Simulation summary

Within r²SCAN, Bi2CuZr6 (P-62m, No. 189) is found to have a bare Drude plasma energy of 2.76 eV, a minimum unscreened plasma energy over polarizations of 1.69 eV, a position of the lowest plasmon resonance of 16.49 eV, a solar energy absorption of an opaque layer of 48 %, a visible light transmission (VLT) through a 10 nm film of 24 % and a hyperbolic window width of 0.00 eV.